Hf2Mn2CoGa (C2/m)
functional: DFT-r2SCAN
volume: 15.2 Å³/atom